Simulation summary

We ran r²SCAN+rVV10 on NbAs₂(10-1) deposited on hexagonal BN(0001) and found that its shortest distance across is 3.31 Å and its interface dipole is 0.36 eV. We ran r²SCAN on KCo2S2 in I4/mmm and found that its reflectance (450 nm) is 22 %, its reflectance (550 nm) is 33 %, its reflectance (633 nm) is 22 % and its reflectance (650 nm) is 21 %. When ordered Hg₀.₂₅Zn₀.₇₅S in P-43m is calculated with r²SCAN shifted to the HSE06 gap, the direct absorption at 589 nm is 0.00 per μm and the efficiency of an ideal solar cell 0.5 μm thick by direct absorption is 14.0 %. We ran HSE on Li on Cd's site in HgCdTe2 in P3m1 and found that its transition level above valence band (0/-1) is 0.04 eV and its transition level below conduction band (0/-1) is 0.57 eV. We ran r²SCAN+U on U2PuO6 in Immm and found that its energy above hull is 6 meV/atom and its density is 11.14 g/cm³. We ran HSE on Pb₃Cd₃(BO₃)₄ in P6₃/m and found that its electronic permittivity is 3.71, its refractive index is 1.93, its birefringence is 0.014, its reflectance below the gap is 0.100 and its electronic polarisability is 34.5 Å³ per formula unit. We ran r²SCAN+rVV10 on amorphous Si58Ge33B9 oxide (remark: a learned potential made the glass) and found that its density is 2.673 g/cm³, its Young's modulus is 54.212 GPa, its mean coordination of the cations is 3.932, its mean bond length is 1.646 Å and its formation energy is -2.505 eV/atom. We ran r²SCAN on the Sc₂ZrPd₃ (110) surface in P4/mmm (6.8 Å thick) and found that its mean distance to the nearest neighbour is 2.756 Å, its distance between the film's outermost nuclei is 4.806 Å and its shortest distance between two atoms is 2.666 Å. We ran r²SCAN on Fe4Rh2GaSi in P-4m2 and found that its magnetisation is 1.25 T and its spin polarisation at Fermi level is -21 %. When the CsCl-type HfRh (211) surface is calculated with r²SCAN+rVV10, the surface energy is 2.1 J/m2. When Mg₂PdAg₅ in Pbam is calculated with r²SCAN, the colour CIELAB (L*) is 91, the colour CIELAB (a*) is -2, the colour CIELAB (b*) is 26 and the colour CIELAB (C*) is 26. We ran r²SCAN on AgTi₃Se₆ in R-3 and found that its energy of formation is -1.1 eV/atom.